DFT results

compound, symmetry, method, DOS at EF [per eV per atom]
B4CNb2Sc, R-3m, r²SCAN, 0.27
copper monotelluride, R-3m, r²SCAN+rVV10, 0.58